Simulation summary

A neutral vacant Ni site (site 2 of 2) in tavorite LiNiSO<sub>4</sub>F (simulation box of 32 atoms) was studied in PBEsol+U, where its net spin moment of the cell equals 4 μB and its largest spin moment on one atom equals 2.031 μB.
Ba<sub>2</sub>BiInO<sub>6</sub> [C2/m, no. 12] was studied in r2SCAN, where its volume equals 15.2 Å³/atom.
Within r2SCAN+rVV10 with HSE06 band edges, a film of Fm-3m VH<sub>2</sub>(111) on P6<sub>3</sub>/m Ba<sub>4</sub>Ta<sub>2</sub>O<sub>9</sub>(0001) (remark: this method failed a lab check: a barrier's change between two metals on one substrate) is found to have an electron barrier of 4.76 eV and a hole barrier of 0.84 eV.
Within r2SCAN, AuVO<sub>3</sub> [Pbcm, no. 57] is found to have a density of 6.01 g/cm³, an energy above competing phases of 75 meV/atom and a cohesive energy of 5.01 eV/atom.
Within PBEsol, MnRhCoGe [F-43m, no. 216] is found to have an elastic constant C12 of 186.0 GPa, an elastic constant C44 of 110.2 GPa, a largest spin moment on one atom of 3.342 μB, a Poisson's ratio (Hill average) of 0.337, a longitudinal speed of sound in a polycrystal of 5.823 km/s and a transverse speed of sound in a polycrystal of 2.887 km/s.
Experimentally, unstrained CaWO4 (scheelite, I41/a) has a highest zone-centre phonon of 912 cm⁻¹ (single crystal, Raman, Ag mode). Within r2SCAN, scheelite CaWO<sub>4</sub> (under biaxial strain of +0.75% in the (001) plane) (remark: without LO-TO splitting) is found to have a highest zone-center phonon of 922 cm-1.
Within r2SCAN+rVV10, Li<sub>2</sub>BaSiSe<sub>4</sub> [I-42m, no. 121] (300 K) is found to have a frequency below which heat is carried in 100 nm grains (50%) of 51 cm-1 and a frequency below which heat is carried in 100 nm grains (90%) of 112 cm-1.
half-Heusler VCoSn was studied in PET-OMAD-S (machine-learned potential), where its bulk modulus equals 159 GPa.
P-type transport in CaC<sub>2</sub>O<sub>2</sub>N<sub>2</sub> [R3c, no. 161] was studied in r2SCAN + spin-orbit coupling, where its Seebeck coefficient at 900 K (doping 1e+18 per cm³) equals 810 μV/K, its Seebeck coefficient at 900 K (doping 1e+19 per cm³) equals 611 μV/K, its Seebeck coefficient at 900 K (doping 1e+20 per cm³) equals 412 μV/K and its Seebeck coefficient at 900 K (doping 1e+21 per cm³) equals 210 μV/K.
ZrTi<sub>2</sub>Ga [P2/m, no. 10] was studied in r2SCAN, where its field gradient Vzz (Zr) equals -2.71 ×10²¹ V/m², its field gradient's asymmetry (Zr) equals 0.32, its quadrupole coupling size (Zr) equals 11.5 MHz, its highest NQR line (Zr) equals 3.39 MHz, its field gradient Vzz (Ga) equals 6.10 ×10²¹ V/m² and its field gradient's asymmetry (Ga) equals 0.29.
Within r2SCAN+rVV10, a film of Pm-3m BaZrO<sub>3</sub>(100) on I-4 InPS<sub>4</sub>(100) is found to have a work of separation of 0.24 J/m², a shortest distance across of 2.97 Å and an interface dipole of -0.77 eV.
CoCuTi<sub>2</sub> [Imm2, no. 44] was studied in r2SCAN, where its lowest optical phonon at the zone centre (negative if imaginary) equals 104.6 cm⁻¹.
Interstitial O in α-quartz SiO<sub>2</sub> [P3<sub>2</sub>21, no. 154] was studied in r2SCAN with HSE06 band edges, where its transition level above valence band (+1/0) equals 1.09 eV, its transition level below conduction band (+1/0) equals 6.69 eV, its transition level above valence band (0/-1) equals 3.95 eV, its transition level below conduction band (0/-1) equals 3.83 eV, its transition level above valence band (-1/-2) equals 4.95 eV and its transition level below conduction band (-1/-2) equals 2.83 eV.
Ca2Zn3Ga4Al [P-4m2] was studied in r2SCAN, where its states at the Fermi level per eV per atom of its element (Ca 3d) equals 0.28, its states at the Fermi level per eV per atom of its element (Zn 3d) equals 0.013, its states at the Fermi level per eV per atom of its element (Ga 4s) equals 0.038, its states at the Fermi level per eV per atom of its element (Ga 4p) equals 0.41 and its states at the Fermi level per eV per atom of its element (Al 3p) equals 0.13.
Within r2SCAN, YAlTeO<sub>6</sub> [P312, no. 149] is found to have a shear modulus of 86 GPa and a Young's modulus of 219 GPa.
Within r2SCAN, Cr<sub>3</sub>BP [Cmcm, no. 63] is found to have a density of states within about 0.2 eV of the Fermi level of 0.995 states/eV per atom.
As-site Mo in tilasite (CaMg(AsO<sub>4</sub>)F) was studied in r2SCAN with HSE06 band edges, where its transition level above valence band (+1/0) equals 4.55 eV and its transition level below conduction band (+1/0) equals 1.77 eV.
BeB<sub>2</sub>C<sub>2</sub> [Pmmn, no. 59] (300 K) was studied in r2SCAN, where its frequency below which heat is carried (50%) equals 216 cm-1 and its frequency below which heat is carried (90%) equals 398 cm-1.
Within r2SCAN, CoAl<sub>2</sub>Cr<sub>3</sub>S<sub>8</sub> [R3m, no. 160] is found to have a hole mass (in the ab plane) of 5.8 m_e and a hole mass (along c) of 28 m_e.
Within r2SCAN, CaEuAu<sub>2</sub>In<sub>4</sub> [Amm2, no. 38] is found to have a states at Fermi level with spin-orbit coupling of 0.47 per eV per atom.
Within r2SCAN+rVV10, the single-layer ZrSe<sub>2</sub>/Ag(110) interface is found to have a unrelaxed work of separation of 0.895 J/m², a spacing of 2.373 Å, a work function of the contact of 4.154 eV and a change of vacuum level on adding the sheet of 0.879 eV.
PbMg6O8 [Fm-3m] was studied in r2SCAN + spin-orbit coupling, where its r2SCAN gap with the coupling equals 2.92 eV.
Within r2SCAN + spin-orbit coupling, CB electrons in CdSe<sub>2</sub>O<sub>5</sub> [C2/c, no. 15] is found to have a highest power factor over relaxation time (300 K) of 6.6 ×10¹⁰ W/(m K² s), a highest power factor over relaxation time (600 K) of 14 ×10¹⁰ W/(m K² s) and a highest power factor over relaxation time (900 K) of 17 ×10¹⁰ W/(m K² s).
Within r2SCAN, Lu<sub>4</sub>Ru<sub>7</sub>Ge<sub>6</sub> [Im-3m, no. 229] is found to have a unscreened plasma energy of free electrons of 2.30 eV, a lowest plasmon of 17.53 eV, a sunlight absorbed by an opaque piece of 46 %, a daylight through a 10 nm film of 22 % and a mean interband ε2 from 800 to 2500 nm of 33.
La5Mg4Ag4 [I4/m] was studied in r2SCAN, where its width of hyperbolic range equals 0.00 eV and its mean interband ε2 from 800 to 2500 nm equals 45.
Tl3Co2F7 [C2] was studied in r2SCAN+U+rVV10, where its calculated least direct gap equals 3.50 eV and its calculated band gap with spin-orbit coupling equals 3.34 eV.
Within r2SCAN+rVV10, SiTe [R3m, no. 160] is found to have a formation energy of 0.23 eV/atom.
Within r2SCAN with HSE06 band edges, YZn<sub>12</sub> in contact with H-terminated diamond(111) (remark: this method failed its lab check) is found to have an electron barrier of 4.74 eV and a hole barrier of 0.56 eV.
Within r2SCAN, LuFe<sub>6</sub>Ga<sub>6</sub> [Immm, no. 71] is found to have an electrons per atom (filled shells, Ga 4s) of 1.2, a band centre from the Fermi level (filled shells, Ga 4s) of -6.71 eV, an electrons per atom (filled shells, Ga 4p) of 2.3 and a band centre from the Fermi level (filled shells, Ga 4p) of -3.58 eV.
Within r2SCAN+rVV10, a film of Fm-3m GeTe(100) on I-43d Th<sub>3</sub>P<sub>4</sub>(100) is found to have a work of separation of 0.94 J/m², a shortest distance across of 2.42 Å and an interface dipole of 0.66 eV.
Within r2SCAN with HSE06 band edges, W vacancy in Ba3W2O9 [R-3c] is found to have a zero phonon line (hole capture at charge -2) of 2.80 eV, a relaxation energy (hole capture at charge -2) of 1.32 eV, an emission peak if radiative (hole capture at charge -2) of 1.48 eV and an emission width at 300 K (hole capture at charge -2) of 0.70 eV.
A neutral vacant F site (2-fold site) in Ra<sub>2</sub>MgF<sub>6</sub> [I4/mmm, no. 139] (simulation box of 45 atoms) was studied in r2SCAN, where its net spin moment of the cell equals 1 μB and its largest spin moment on one atom equals 0.017 μB.